We ran G0W0@HSE06 on rutile FeF2 (P42/mnm) and found that its G0W0/HSE06 lowest spin-allowed direct bandgap is 5.69 eV, its CBM exchange splitting (G0W0, HSE06 starting point) is 0.00 eV, its HSE06+G0W0 band gap is 5.45 eV and its energy separation between spin-up and spin-down valence band maxima from one-shot GW on HSE06 is 0.00 eV.
We ran G0W0@HSE06 on ilmenite-type MnSnO$_{3}$ and found that its G0W0/HSE06 lowest spin-allowed direct bandgap is 3.47 eV, its CBM exchange splitting (G0W0, HSE06 starting point) is 0.00 eV, its HSE06+G0W0 band gap is 3.40 eV and its energy separation between spin-up and spin-down valence band maxima from one-shot GW on HSE06 is 0.00 eV.
We ran G0W0@HSE06 on FeNbF$_{6}$ (#2) and found that its G0W0/HSE06 lowest spin-allowed direct bandgap is 4.56 eV, its CBM exchange splitting (G0W0, HSE06 starting point) is 0.43 eV, its HSE06+G0W0 band gap is 4.43 eV and its energy separation between spin-up and spin-down valence band maxima from one-shot GW on HSE06 is 2.68 eV.
When AgCrF$_{6}$ (#2) is calculated with G0W0@HSE06, the G0W0/HSE06 lowest spin-allowed direct bandgap is 3.95 eV, the CBM exchange splitting (G0W0, HSE06 starting point) is 1.52 eV, the HSE06+G0W0 band gap is 3.86 eV and the energy separation between spin-up and spin-down valence band maxima from one-shot GW on HSE06 is 0.57 eV.